Calculated properties

Formula; Symmetry; Method; E_form [eV/atom]
RuPd3; #221; PET-OMAD-S (machine-learned potential); 0.22